Task: estimate the r2SCAN, harmonic, at constant volume result for tetragonal Mn₂HgCd in P4/mmm.
Answer: isochoric heat capacity at 298 K from r2SCAN harmonic lattice dynamics 96.8 J/(mol K)